r2SCAN gives RhUS3 (Pnma) a C_abs/V of a small sphere in water (400–700 nm) of 14 μm²/μm³ and a C_abs/V of a small sphere in water (700–1350 nm) of 5.9 μm²/μm³.

r2SCAN+U predicts that MgFeAlO4 (P4122) has a mh (∥ ab) of 12 m_e and an effective hole mass along the crystallographic c axis of 3.5 m_e.

HSE06 + spin-orbit coupling gives hole carriers in ScInTe3 (Cmc21) a thermoelectric power at 900 K and a carrier density of 1e+18 cm⁻³ of 407 μV/K, a thermoelectric power at 900 K and a carrier density of 1e+19 cm⁻³ of 358 μV/K and a thermoelectric power at 900 K and a carrier density of 1e+20 cm⁻³ of 187 μV/K.

Boltzmann equation in r2SCAN+U gives LiNiO2 (lithium nickel oxide) (C2/m) (temperature: 300) (remark: without scattering by spins) a r2SCAN+U direction-averaged lattice thermal conductivity κL at 300 K of 15.6 W/(m K), a κ_lat along the lowest-conductivity axis (T = 300 K, BTE, r²SCAN+U) of 5.67 W/(m K) and a ratio of maximum to minimum directional lattice thermal conductivity at 300 K from the Boltzmann transport equation with r2SCAN+U of 4.93.